Simulation summary

Q: What does DD-RSH-CAM give for a sulfur-site vacancy in Cu3NbSe2S2 (Cmm2)?
A: The (+/0) donor level above the valence band is 1.04 eV, the (+/0) donor level below the conduction band is 1.73 eV, the (0/-) acceptor level above the valence band is 2.63 eV and the (0/-) acceptor level below the conduction band is 0.15 eV.

Q: What does derived from r2SCAN and from the RPA on the volume (on r2SCAN's orbitals) give for BaMg2Sb2 (P-3m1)?
A: The decrease in size with the random phase approximation is 2.6 %.

Task: estimate the r2SCAN result for Cu2SiS3 (0 1 0) (Cmc2_1) (Cu2SiS3-terminated, with Cu2SiS3 beneath).
Answer: specific surface energy 0.40 J m⁻²

Task: estimate the r2SCAN result for HoTmO2(CN2) (P3m1).
Answer: first-neighbor distance r(C–N) 1.23 Å, first-neighbor distance r(Tm–O) 2.19 Å and first-neighbor distance r(Ho–O) 2.20 Å

Q: What does r2SCAN give for In2GaAsSb2 (P3m1) (+1.5% biaxial strain in the (0001) plane) (remark: without LO-TO splitting)?
A: The top zone-centre optical mode is 214 cm-1.

Task: estimate the r2SCAN+rVV10 result for KScIn2Br6 (R-3).
Answer: energy separation between the two highest valence bands 0.06 eV

Task: estimate the r2SCAN result for Ti2TaW2Mo4 (C2/m).
Answer: DOS at E_F with SOC 0.72 per eV per atom

Q: What does r2SCAN+U, of the electrons alone, at long wavelengths give for beta-tungsten trioxide (Pbcn)?
A: The birefringence magnitude is 0.270 and the index of refraction is 2.283.
Measurements on WO3 (P21/c) find a size of the birefringence of 0.42 (single crystal, 298 K, maximum birefringence, modified Chaulnes method) and a refractive index of 2.3.

Task: estimate the r2SCAN+rVV10 result for KTmTe2 (R-3m).
Answer: heat of formation -1.63 eV/atom

Task: estimate the r2SCAN result for La3(TeO6)(BO3) (P6_3) (at 600 K).
Answer: lattice contribution to the thermal conductivity along a within one grain of size 100 nm 1.2 W m⁻¹ K⁻¹, lattice contribution to the thermal conductivity along b within one grain of size 100 nm 1.2 W m⁻¹ K⁻¹ and κ_L ∥ c (within one 100 nm grain) 1.6 W m⁻¹ K⁻¹

Q: What does r2SCAN give for Zn2AuInO4 (11-20) (R3m)?
A: The surface ionisation energy is 4.89 eV.

Task: estimate the r2SCAN result for the (110) surface of Ca2HfO4 (Pbam) (ending in Ca over O).
Answer: theoretical surface gap 2.67 eV